Computed values

According to r2SCAN+rVV10, B1 Te1 (space group R-3m) has a phonon entropy at 50 K of 4.8 J/(mol K), a phonon entropy at 100 K of 15.2 J/(mol K), a phonon entropy at 200 K of 32.6 J/(mol K), a phonon entropy at 298 K of 46.6 J/(mol K), a phonon entropy at 600 K of 76.2 J/(mol K) and a phonon entropy at 1000 K of 100.4 J/(mol K).
At the r2SCAN+U level, Mg1 O6 V1 Y2 (space group P2<sub>1</sub>/c) shows a phonon entropy at 50 K of 7 J/(mol K), a phonon entropy at 100 K of 35 J/(mol K), a phonon entropy at 200 K of 109 J/(mol K), a phonon entropy at 298 K of 177 J/(mol K), a phonon entropy at 600 K of 327 J/(mol K) and a phonon entropy at 1000 K of 449 J/(mol K).